DFT (r2SCAN) predicts that Tb4Co3Ga16 intermetallic (space group P4/mmm, tetragonal) has a plasma frequency of 2.73 eV, a r.m.s. Fermi speed of 5.64 ×10⁵ m/s, a figure of merit ρ_0λ of 39.4 ×10⁻¹⁶ Ω m², a lowest plasma frequency ω_p of 1.55 eV, a maximum plasma energy ħω_p of 3.16 eV and an electrical resistivity times electron mean free path (ρ·λ) for transport along the best axis of 30.2 ×10⁻¹⁶ Ω m².
DFT (r2SCAN) predicts that Ti2FeRh2CuAl2 (space group P-4m2) has a plasma frequency of 3.53 eV, a r.m.s. Fermi speed of 3.72 ×10⁵ m/s, a figure of merit ρ_0λ of 14.9 ×10⁻¹⁶ Ω m², a lowest plasma frequency ω_p of 3.46 eV, a maximum plasma energy ħω_p of 3.57 eV and an electrical resistivity times electron mean free path (ρ·λ) for transport along the best axis of 14.8 ×10⁻¹⁶ Ω m².
DFT (r2SCAN) gives Sc2MnNiGa4 (space group Amm2) a plasma frequency of 2.70 eV, a r.m.s. Fermi speed of 3.86 ×10⁵ m/s, a figure of merit ρ_0λ of 28.5 ×10⁻¹⁶ Ω m², a lowest plasma frequency ω_p of 1.47 eV, a maximum plasma energy ħω_p of 3.14 eV and an electrical resistivity times electron mean free path (ρ·λ) for transport along the best axis of 21.4 ×10⁻¹⁶ Ω m².
DFT (r2SCAN) gives Y3RhPd2Sn3 intermetallic (space group P-62m, hexagonal) a plasma frequency of 3.14 eV, a r.m.s. Fermi speed of 4.56 ×10⁵ m/s, a figure of merit ρ_0λ of 23.5 ×10⁻¹⁶ Ω m², a lowest plasma frequency ω_p of 2.12 eV, a maximum plasma energy ħω_p of 4.53 eV and an electrical resistivity times electron mean free path (ρ·λ) for transport along the best axis of 11.9 ×10⁻¹⁶ Ω m².
DFT (r2SCAN) gives Hf2ZrIrAu2Ga3 (space group Amm2) a plasma frequency of 2.74 eV, a r.m.s. Fermi speed of 3.90 ×10⁵ m/s, a figure of merit ρ_0λ of 27.2 ×10⁻¹⁶ Ω m², a lowest plasma frequency ω_p of 1.95 eV, a maximum plasma energy ħω_p of 3.82 eV and an electrical resistivity times electron mean free path (ρ·λ) for transport along the best axis of 13.0 ×10⁻¹⁶ Ω m².
r2SCAN+rVV10 gives AgTeSe4 (space group P2/c, monoclinic) a plasma frequency of 2.12 eV, a r.m.s. Fermi speed of 3.69 ×10⁵ m/s, a figure of merit ρ_0λ of 43.2 ×10⁻¹⁶ Ω m², a lowest plasma frequency ω_p of 1.53 eV, a maximum plasma energy ħω_p of 2.73 eV and an electrical resistivity times electron mean free path (ρ·λ) for transport along the best axis of 26.8 ×10⁻¹⁶ Ω m².
DFT (r2SCAN) gives Mg2IrBi (space group P4/mmm) a plasma frequency of 7.23 eV, a r.m.s. Fermi speed of 11.2 ×10⁵ m/s, a figure of merit ρ_0λ of 11.6 ×10⁻¹⁶ Ω m², a lowest plasma frequency ω_p of 5.30 eV, a maximum plasma energy ħω_p of 8.03 eV and an electrical resistivity times electron mean free path (ρ·λ) for transport along the best axis of 10.2 ×10⁻¹⁶ Ω m².
DFT (r2SCAN) predicts that Sc3Au9Zn2 intermetallic (space group Immm, orthorhombic) has a plasma frequency of 4.14 eV, a r.m.s. Fermi speed of 5.08 ×10⁵ m/s, a figure of merit ρ_0λ of 16.2 ×10⁻¹⁶ Ω m², a lowest plasma frequency ω_p of 3.65 eV, a maximum plasma energy ħω_p of 4.72 eV and an electrical resistivity times electron mean free path (ρ·λ) for transport along the best axis of 12.2 ×10⁻¹⁶ Ω m².
DFT (r2SCAN) predicts that Sr3MgGa intermetallic (space group Cmcm, orthorhombic) has a plasma frequency of 2.24 eV, a r.m.s. Fermi speed of 3.15 ×10⁵ m/s, a figure of merit ρ_0λ of 35.1 ×10⁻¹⁶ Ω m², a lowest plasma frequency ω_p of 2.18 eV, a maximum plasma energy ħω_p of 2.32 eV and an electrical resistivity times electron mean free path (ρ·λ) for transport along the best axis of 34.4 ×10⁻¹⁶ Ω m².
DFT (r2SCAN) gives PuSi (space group Pnma) a plasma frequency of 1.85 eV, a r.m.s. Fermi speed of 2.82 ×10⁵ m/s, a figure of merit ρ_0λ of 45.4 ×10⁻¹⁶ Ω m², a lowest plasma frequency ω_p of 1.75 eV, a maximum plasma energy ħω_p of 2.01 eV and an electrical resistivity times electron mean free path (ρ·λ) for transport along the best axis of 45.1 ×10⁻¹⁶ Ω m².
DFT (r2SCAN) predicts that V5Re4 (space group I4/mmm) has a plasma frequency of 5.68 eV, a r.m.s. Fermi speed of 6.02 ×10⁵ m/s, a figure of merit ρ_0λ of 9.75 ×10⁻¹⁶ Ω m², a lowest plasma frequency ω_p of 5.52 eV, a maximum plasma energy ħω_p of 5.98 eV and an electrical resistivity times electron mean free path (ρ·λ) for transport along the best axis of 8.62 ×10⁻¹⁶ Ω m².
DFT (r2SCAN) predicts that NdRh3Si2 (neodymium rhodium silicide) (space group Imma, orthorhombic) has a plasma frequency of 2.86 eV, a r.m.s. Fermi speed of 5.69 ×10⁵ m/s, a figure of merit ρ_0λ of 36.0 ×10⁻¹⁶ Ω m², a lowest plasma frequency ω_p of 2.18 eV, a maximum plasma energy ħω_p of 3.80 eV and an electrical resistivity times electron mean free path (ρ·λ) for transport along the best axis of 22.5 ×10⁻¹⁶ Ω m².